Computed values

We ran r2SCAN meta-GGA on SiSn [R-3m] and found that its crystal density is 4.496 g cm⁻³, its average nearest-neighbour interatomic distance is 2.555 Å, its unit-cell parameter a is 4.209 Å, its c-axis length is 21.20 Å and its average of the 4 shortest interatomic distances from the Sn site is 2.689 Å.
When Sr2Pd3Sb3 [Immm] is calculated with r2SCAN meta-GGA, the crystal density is 7.13 g cm⁻³, the decomposition energy ΔE_d (compound minus competing phases) is 5 meV/atom, the atomisation energy per atom is 3.82 eV per atom and the total DOS at the Fermi energy is 0.28 per eV per atom.
We ran r2SCAN meta-GGA on Ba2IrN6 [Fm-3m] and found that its crystal density is 6.704 g cm⁻³, its average nearest-neighbour interatomic distance is 2.148 Å and its unit-cell parameter a is 8.172 Å.
When AuGaSiO5 [P2/m] is calculated with r2SCAN meta-GGA, the crystal density is 6.14 g cm⁻³ and the atomisation energy per atom is 4.90 eV per atom.